Calculated properties

Formula	Symmetry	Functional	Result
CaLi2Ga	Fm-3m	r2SCAN	S-wave velocity of the polycrystalline material 2.391 km/s; θD from elastic constants 294.1 K
BeCdSSe	Pmm2	r2SCAN	S-wave velocity of the polycrystalline material 2.531 km/s; θD from elastic constants 306.2 K
AgInSnTe3Se	P1	PBEsol	S-wave velocity of the polycrystalline material 1.554 km/s; θD from elastic constants 162.9 K; hole effective mass (harmonic mean over directions) 0.227 m₀
ZrCuGaAl	Pmmm	r2SCAN	S-wave velocity of the polycrystalline material 3.425 km/s; θD from elastic constants 448.1 K